First-principles data

formula & symmetry & theory & result \\
\hline
TlMgBr3 & Pnma & r2SCAN+rVV10 & unit cell volume 562.4 Å³; number of atoms in the cell 20; volume per atom 28.12 Å³ \\
antiperovskite La$_{3}$InO & Pm$\bar{3}$m & r2SCAN+SOC & unit cell volume 131.5 Å³; number of formula units Z 1 \\
hafnium orthosilicate & F$\bar{4}$3m & MS2 & unit cell volume (24 atoms) 558.5 Å³ \\
L12 TiAl3 & Pm-3m & HSE03 & unit cell volume 62.09 Å³; number of atoms in the cell 4 \\
Ni$_{6}$InGaN & P4$_{2}$/mmc & r2SCAN meta-GGA & cell volume 203.6 Å³; number of formula units Z 2 \\
LuGeNO2 & Imma & r2SCAN meta-GGA & unit cell volume (20 atoms) 210.1 Å³; volume per atom 10.50 Å³ \\
MgCd$_{3}$Zn$_{2}$S$_{6}$ & P31m & r2SCAN+D4 & unit cell volume 272.1 Å³; number of formula units Z 1 \\
chalcopyrite CuAlSe2 & I-42d & MACE-MPA-0 (machine-learned potential) & unit cell volume 356.4 Å³; number of formula units Z 4 \\
Mg$_{2}$BN$_{2}$Cl & C2/c & r2SCAN meta-GGA & unit cell volume (24 atoms) 357.7 Å³; volume per atom 14.91 Å³ \\
LiMg$_{7}$Sn$_{4}$ & P$\bar{4}$3m & GGA-PBE & cell volume V 313.1 Å³; number of atoms in the cell 12 \\
Mg2ZnSe2Te & I-4m2 & PET-OMat-S (machine-learned potential) & volume of the conventional unit cell 337.3 Å³; number of atoms in the cell 12 \\
In$_{4}$Ga$_{2}$P$_{5}$As & P3m1 & PET-MAD-S 1.6 (machine-learned potential) & cell volume 292.0 Å³; number of atoms in the cell 12 \\